Compound	Space group	Functional	Unit cell volume [Å³]	Number of atoms in the cell	Volume per atom [Å³]
cubic strontium titanium oxide	Pm$\bar{3}$m	PET-OMAD-S (machine-learned potential)	58.86	5	11.77